DFT results

When HgSe4 (P3121, #152) (temperature: 600, bands: hse06, carriers: electrons, doping: 19) is calculated with r²SCAN's bands fitted to HSE06's (with spin-orbit coupling), the band gap of the bands used, in HSE06 with spin-orbit coupling is 1.84 eV.

We ran r²SCAN's bands fitted to HSE06's (with spin-orbit coupling) on CsInSb4 (Pnma) (temperature: 300, bands: hse06, carriers: electrons, doping: 19) and found that its band gap of the bands used, in HSE06 with spin-orbit coupling is 0.60 eV.

When Pb3Ge10Te10S3 (R3, #146) (temperature: 300, bands: hse06, carriers: holes, doping: 19) is calculated with r²SCAN's bands fitted to HSE06's (with spin-orbit coupling), the band gap of the bands used, in HSE06 with spin-orbit coupling is 0.75 eV.

We ran r²SCAN's bands fitted to HSE06's (with spin-orbit coupling) on Ag2CdGeTe4 (I-4, #82) (temperature: 600, bands: hse06, carriers: electrons, doping: 19) and found that its band gap of the bands used, in HSE06 with spin-orbit coupling is 0.61 eV.

We ran r²SCAN's bands fitted to HSE06's (with spin-orbit coupling) on Sc4C3 (I-43d, #220) (temperature: 300, bands: hse06, carriers: electrons, doping: 19) and found that its band gap of the bands used, in HSE06 with spin-orbit coupling is 0.97 eV.

We ran r²SCAN's bands fitted to HSE06's (with spin-orbit coupling) on ordered Mg0.25Zn0.75O (Cm, #8) and found that its band gap of the bands used, in HSE06 with spin-orbit coupling is 3.07 eV.

We ran r²SCAN's bands fitted to HSE06's (with spin-orbit coupling) on Cu2GaAlSeS3 (P1) and found that its band gap of the bands used, in HSE06 with spin-orbit coupling is 2.37 eV.

We ran r²SCAN's bands fitted to HSE06's (with spin-orbit coupling) on Mg2CdTeSe2 (Cmc21, #36) and found that its band gap of the bands used, in HSE06 with spin-orbit coupling is 2.63 eV.

We ran r²SCAN's bands fitted to HSE06's (with spin-orbit coupling) on Ba2YGaTe5 (Cmc21, #36) and found that its band gap of the bands used, in HSE06 with spin-orbit coupling is 0.82 eV.